Calculated properties

Calculations on the calcium scandium telluride CaSc2Te4 (I422, no. 97) with r2SCAN+rVV10 yield a volume of 33.8 A^3/atom.
Calculations on Ti4RhIn (P4/mmm) with r2SCAN+D3(BJ) yield a volume of 16.6 A^3/atom.